Computed values

crystal	space group	method	result
PbScBr4F	C2/m	r²SCAN+rVV10	net magnetization 0.00 μ_B/atom
RbBeF3	P212121	r2SCAN	ρ 3.11 g/cm³; energy relative to competing phases -2 meV/atom; cohesion energy 4.82 eV per atom